{"compound": "monoclinic Hg2CdTe3", "space_group": "No. 9", "system": "Cu interstitial defect", "method": "the study of a defect (r2SCAN+rVV10, against HSE06's band edges)", "mid-gap defect formation energy in the most favourable chemical-potential limit [eV]": 0.65, "ΔEf of the interstitial (EF at mid-gap, μ of the pure element) [eV]": 0.65}
{"compound": "orthorhombic HgZn3O4", "space_group": "No. 31", "system": "substitutional Ag impurity at the Zn site", "method": "the study of a defect (r2SCAN, against HSE06's band edges)", "mid-gap defect formation energy in the most favourable chemical-potential limit [eV]": 1.46, "defect formation energy at mid-gap on the lowest-energy site under the most favorable growth conditions [eV]": 1.46}
{"compound": "orthorhombic Cd2ZnGaSbTe3", "space_group": "No. 31", "system": "H interstitial defect", "method": "the study of a defect (r2SCAN+rVV10, against HSE06's band edges)", "mid-gap defect formation energy in the most favourable chemical-potential limit [eV]": 1.66}
{"compound": "2H-LiTaS2", "space_group": "No. 194", "system": "H interstitial defect", "method": "the study of a defect (r2SCAN+rVV10, against HSE06's band edges)", "mid-gap defect formation energy in the most favourable chemical-potential limit [eV]": 1.58, "formation energy of H_i⁺ at the VBM [eV]": 0.94}
{"compound": "α-Si3N4", "system": "substitutional Zn impurity at the Si site", "method": "the study of a defect (r2SCAN, against HSE06's band edges, with one trapped carrier's self-interaction removed)", "mid-gap defect formation energy in the most favourable chemical-potential limit [eV]": 1.95}